monoclinic LiSc in C2/m, No. 12 / DFT-PBEsol / unit cell volume 165.8 Å³ / number of atoms in the cell 8
BiScO3 in P63/mmc / MACE-MPA-0 (machine-learned potential) / conventional cell volume 149.1 Å³ / number of atoms in the cell 10 / volume per atom 14.91 Å³
FeBrCl2 in C2/c / r2SCAN+U+rVV10 / unit cell volume 425.4 Å³ / number of atoms in the cell 16
trigonal SrAg2SeTe in P3m1, No. 156 / DFT-r2SCAN / cell volume (5 atoms) 135.8 Å³ / volume per atom 27.15 Å³
kesterite Cu2MnGeS4 / DFT-r2SCAN / unit-cell volume (Z = 2) 303.8 Å³
rhombohedral FePSe3 in R-3, No. 148 / r2SCAN+rVV10 / unit cell volume (hexagonal axes, 30 atoms) 669.0 Å³ / volume per atom 22.30 Å³
orthorhombic HgBN in Pma2, No. 28 / r2SCAN+rVV10 / volume of the conventional unit cell 196.7 Å³ / number of atoms in the cell 12 / volume per atom 16.39 Å³
YNbO4 in P21/c / DFT-PBEsol / cell volume 155.4 Å³ / number of formula units Z 2
B2 TiOs / DFT-r2SCAN / unit cell volume (2 atoms) 29.24 Å³ / volume per atom 14.62 Å³
Cd2Zn4S3Te3 in P3m1 / DFT-r2SCAN / cell volume V 310.9 Å³ / number of formula units Z 1
trigonal NaTlS in P3m1, No. 156 / DFT-r2SCAN / volume of the conventional unit cell (3 atoms) 82.11 Å³
body-centered cubic silver(I) phosphate / DFT-r2SCAN / unit cell volume 217.9 Å³ / number of formula units Z 2 / volume per atom 13.62 Å³